First-principles data

| Crystal | Symmetry | Theory | Remark | Total magnetization per formula unit [μ_B] |
|---|---|---|---|---|
| Mn$_{3}$Co$_{5}$ | Pmm2 | rev-vdW-DF2 | doubtful; another spin order may be lower | 3.96 |
| FeNiCl$_{6}$ | P$\bar{3}$1m | vdW-DF-cx | another spin order may be lower | 6.00 |
| MnTi$_{3}$S$_{8}$ | R$\bar{3}$m | r²SCAN+rVV10 | - | 0.00 |
| MnSn | P63/mmc | DFT (r2SCAN) | - | 3.3 |
| MnInSn | I4mm | hybrid DFT (HSE06) | another spin order may be lower | 4.21 |
| Sc$_{3}$Hf$_{2}$Ni$_{2}$Cu$_{3}$Sn$_{5}$ | C2 | DFT (r2SCAN) | - | 0.00 |
| Zr$_{2}$TcAl$_{3}$ | P6$_{3}$/mmc | DFT (r2SCAN) | - | 0.00 |
| Re$_{6}$CoGe | P$\bar{6}$m2 | DFT (r2SCAN) | - | 0.00 |
| HfFeIr$_{2}$Co$_{2}$Ga$_{2}$ | P$\bar{4}$m2 | BEEF-vdW | another spin order may be lower | 3.95 |
| FeWSn$_{2}$ | P2$_{1}$ | SCAN | another spin order may be lower | 2.31 |
| SO$_{3}$Cl$_{2}$ | P2$_{1}$ | rev-vdW-DF2 | - | 0.00 |
| K$_{2}$HgGeTe$_{4}$ | I$\bar{4}$2m | DFT (r2SCAN) | - | 0.00 |
| Fe5NiPt4 | Pmmm | DFT (r2SCAN) | - | 18.0 |
| Y$_{2}$VTe$_{5}$ | Cmcm | r²SCAN+rVV10 | the magnetic order is undecided | 2.42 |
| IrSeI | P6$_{3}$mc | r²SCAN+rVV10 | - | 0.00 |
| WMoO6 | P21/c | r²SCAN+U | - | 0.00 |